Simulation summary

When a Fm-3m CaO(100)/Pmn2₁ Cu₂MgSiSe₄(110) junction is calculated with r2SCAN+rVV10, the ideal work of separation is 0.569 J/m^2, the shortest interatomic distance across the interface is 1.95 angstrom and the interface dipole potential step ΔV is -1.69 eV.